With DFT-r2SCAN, we obtain for Th3Pt intermetallic [Cmcm, #63] a unit cell volume of 462.6 Å³, a number of atoms in the cell of 16 and a volume per atom of 28.91 Å³.